BeCP2 [No. 122], temperature: 300 by r2SCAN+rVV10 => lattice thermal conductivity along c at 300 K by the Boltzmann equation in r2SCAN 151.28 W/(m K)
NaLiMgSiS4 [Pc], temperature: 300 by r2SCAN+rVV10 => lattice thermal conductivity along c at 300 K by the Boltzmann equation in r2SCAN 3.09 W/(m K)
Mg2GeP2Se [No. 119], temperature: 300 by r2SCAN+rVV10 => lattice thermal conductivity along c at 300 K by the Boltzmann equation in r2SCAN 6.81 W/(m K), rise in the lattice thermal conductivity in r2SCAN with dispersion forces at 300 K with one isotope of each element 5.8 %